Compound, Space group, Method, Mean bond length between the Cu site and its 12 nearest neighbours [Å]
monoclinic Au3Cu7, No. 12, r2SCAN, 2.660